Simulation summary

DFT (r2SCAN) run on rhombohedral Fe3MnNb2 [R-3m, #166] finished: log moment slope with log volume = 1.58, hydrostatic bulk modulus = 160 GPa
DFT-PBEsol run on tetragonal Al2BeTe4 [I-4, #82] (remark: doubtful) finished: mean electron effective mass = 1.43 m_e